Simulation summary

At the r²SCAN with HSE06 band edges level, F on S's site in CuBSeS (Cc) (in the growth that favours it most) (remark: further charges may be stable) shows a formation energy at the VBM for charge state +1 of 1.20 eV, a formation energy at the VBM for charge state 0 of 2.77 eV and a formation energy at the VBM for charge state -1 of 4.05 eV.

At the r²SCAN with HSE06 band edges level, an O interstitial (O_i) in Mg1 O6 Pd2 Pt1 (Cmmm) (atomic chemical potentials pinned by the products of host decomposition) (remark: further charges may be stable) shows a formation energy at the VBM for charge state +2 of 1.89 eV and a formation energy at the VBM for charge state 0 of 1.91 eV.

According to r²SCAN+rVV10 with HSE06 band edges, a H interstitial defect (H_i) in As2 Ba1 Ga2 (P21/c) (at the defect's most favorable μ limit) has a formation energy at the VBM for charge state +1 of 0.65 eV, a formation energy at the VBM for charge state 0 of 2.21 eV and a formation energy at the VBM for charge state -1 of 2.34 eV.

At the r²SCAN with HSE06 band edges level, Te-site Sb (Sb_Te) in Ca1 O6 Te1 Ti1 (P312) (at the defect's most favorable μ limit) (remark: further charges may be stable) shows a formation energy at the VBM for charge state +1 of 2.23 eV, a formation energy at the VBM for charge state 0 of 2.06 eV and a formation energy at the VBM for charge state -1 of 3.44 eV.

According to r²SCAN with HSE06 band edges, Sb-site Al (Al_Sb) in valentinite (Sb2O3) (at the defect's most favorable μ limit) (remark: further charges may be stable) has a formation energy at the VBM for charge state 0 of 1.52 eV, a formation energy at the VBM for charge state -1 of 4.71 eV and a formation energy at the VBM for charge state -2 of 6.87 eV.

At the r²SCAN+rVV10 with HSE06 band edges level, a Se monovacancy (V_Se) in Ag2 Al2 Se1 Te3 (C2) (at the defect's most favorable μ limit) shows a formation energy at the VBM for charge state +2 of 1.49 eV, a formation energy at the VBM for charge state +1 of 2.66 eV, a formation energy at the VBM for charge state 0 of 1.88 eV, a formation energy at the VBM for charge state -1 of 3.36 eV and a formation energy at the VBM for charge state -2 of 5.27 eV.

At the r²SCAN with HSE06 band edges level, In on Rb's site in Rb2In2(Te4O10)(TeO3)2 (P-1) (in the growth that favours it most) (remark: further charges may be stable) shows a formation energy at the VBM for charge state +2 of -0.90 eV, a formation energy at the VBM for charge state +1 of 0.73 eV and a formation energy at the VBM for charge state 0 of 2.47 eV.

According to r²SCAN+rVV10 with HSE06 band edges, As on S's site in SrS3 (Aea2) (site 4a at 0 0 0.46, in the growth that favours it most) (remark: further charges may be stable) has a formation energy at the VBM for charge state 0 of 0.72 eV and a formation energy at the VBM for charge state -1 of 1.63 eV.